Within r2SCAN+U, strontium nickel oxide (SrNi2O4) (P2_1/m, #11) (for T = 600 K) is found to have a 50% thermal conductivity accumulation frequency of 82 1/cm and a 90% thermal conductivity accumulation frequency of 277 1/cm.